Computed values

At the r2SCAN level, tin-119 Mössbauer spectra of Mg2Ag5Sn2 in Amm2 shows a mean isomer shift against CaSnO3 or SnO2 of 2.21 mm/s. According to r2SCAN, tin-119 Mössbauer spectra of La4Sn2O in P21/m has a mean isomer shift against CaSnO3 or SnO2 of 1.87 mm/s. At the r2SCAN level, the 119Sn Mössbauer spectrum of La2IrSn4 in Amm2 shows a mean isomer shift against CaSnO3 or SnO2 of 1.99 mm/s. At the r2SCAN+rVV10 level, tin-119 Mössbauer spectra of Sn5Te6 in R-3m shows a mean isomer shift against CaSnO3 or SnO2 of 3.06 mm/s. At the r2SCAN level, tin-119 Mössbauer spectra of BaSn2 in P63/mmc shows a mean isomer shift against CaSnO3 or SnO2 of 2.18 mm/s. At the r2SCAN level, tin-119 Mössbauer spectra of CaMgSn6 in P4/mmm shows a mean isomer shift against CaSnO3 or SnO2 of 2.68 mm/s. At the r2SCAN+rVV10 level, tin-119 Mössbauer spectra of Ba2Sn3Bi2 in C2/m shows a mean isomer shift against CaSnO3 or SnO2 of 2.55 mm/s. According to r2SCAN, tin-119 Mössbauer spectra of Ru4InSn6 in I-42m has a mean isomer shift against CaSnO3 or SnO2 of 1.95 mm/s. According to r2SCAN+rVV10, tin-119 Mössbauer spectra of Sn3P4 in R-3m has a mean isomer shift against CaSnO3 or SnO2 of 2.28 mm/s. According to r2SCAN, tin-119 Mössbauer spectra of Sr2MgIn3Sn4 in P-4m2 has a mean isomer shift against CaSnO3 or SnO2 of 2.19 mm/s. According to r2SCAN, tin-119 Mössbauer spectra of LaIrSn3 in Pmn21 has a mean isomer shift against CaSnO3 or SnO2 of 2.04 mm/s. At the r2SCAN level, tin-119 Mössbauer spectra of Nd3Au6Sn5 in Pmmn shows a mean isomer shift against CaSnO3 or SnO2 of 1.88 mm/s.